1. PTO (space group P21/m): PET-MAD-S 1.6+D3(BJ) (machine-learned potential) unit cell volume (10 atoms) 149.0 Å³
2. ZnWO4 (space group P2/c): DFT-PBEsol unit cell volume (12 atoms) 131.6 Å³
3. CaSn2Te3 (space group P-3m1): MACE-MPA-0 (machine-learned potential) unit cell volume (Z = 1) 199.5 Å³, volume per atom 33.26 Å³
4. CaP4 (space group P21/c): DFT-PBEsol unit cell volume 225.7 Å³, number of atoms in the cell 10, volume per atom 22.57 Å³